DFT results

- Zn4Se3S (R3m, No. 160), H interstitial (H(i)): r2SCAN with HSE06 band edges E(−1/+1) - E_VBM 1.56 eV, E_CBM - E(−1/+1) 0.91 eV
- SnCdF6 (R-3, No. 148), O replacing F (O(F)): HSE06 hybrid DFT E(0/+1) - E_VBM 1.67 eV, E_CBM - E(0/+1) 4.58 eV, E(−1/0) - E_VBM 4.22 eV, E_CBM - E(−1/0) 2.04 eV
- molybdenite (MoS2) (P63/mmc, No. 194), Cl-vacancy pair (Cl(S)–V(Mo)): r2SCAN meta-GGA E(−1/0) - E_VBM 0.07 eV, E(−2/−1) - E_VBM 0.58 eV
- antifluorite Mg2Ge (Fm-3m), Cu on Mg's site: r2SCAN with HSE06 band edges E(−1/0) - E_VBM 0.02 eV, E_CBM - E(−1/0) 0.49 eV
- In2AgSbTe2 (Cmc21, No. 36), C replacing Sb (C(Sb)): r2SCAN+rVV10 with HSE06 band edges E(−1/0) - E_VBM 0.20 eV, E_CBM - E(−1/0) 0.28 eV
- Sr6ScAlB6O18 (R-3, No. 148), La replacing Sr (La(Sr)): r2SCAN with HSE06 band edges (remark: further charges may be stable) E(0/+1) - E_VBM 5.71 eV, E_CBM - E(0/+1) 1.18 eV, E(−1/0) - E_VBM 5.84 eV, E_CBM - E(−1/0) 1.05 eV, E(−3/−1) - E_VBM 6.45 eV, E_CBM - E(−3/−1) 0.44 eV
- ULi4O5 (I4/m, No. 87), Mg replacing Li (Mg(Li)): r2SCAN with HSE06 band edges E(0/+1) - E_VBM 2.86 eV, E_CBM - E(0/+1) 1.17 eV
- Tb3WO9B (P63, No. 173), Mg replacing Tb (Mg(Tb)): DD-RSH-CAM (remark: 4f levels left out) E(−1/+1) - E_VBM 2.20 eV, E_CBM - E(−1/+1) 3.99 eV